Computed values

Task: estimate the PBEsol result for InSb2S (P-1).
Answer: mass density 5.987 g/cm³, average nearest-neighbor distance ⟨dNN⟩ 2.721 angstrom, lattice parameter along the a axis 4.059 angstrom, unit-cell edge length c 8.757 angstrom and ⟨dNN⟩ (S site, 3-fold coordination) 2.593 angstrom

Q: What does r2SCAN give for Eu3Ag2 (P4/mbm)?
A: The mass density is 7.26 g/cm³.